At the r²SCAN-L level, B2NP in I-42d shows a conventional cell volume of 137.9 Å³ and a number of atoms in the cell of 16.
According to BEEF-vdW, Al9NiTi2 in P-1 has a unit cell volume of 186.9 Å³, a number of formula units Z of 1 and a volume per atom of 15.58 Å³.
According to PET-OMat-S (machine-learned potential), MnNaKH6 in P4_2/mmc has a unit cell volume (18 atoms) of 240.0 Å³.
According to B3LYP, pyrochlore Hf2La2O7 has a cell volume V (88 atoms) of 1281 Å³.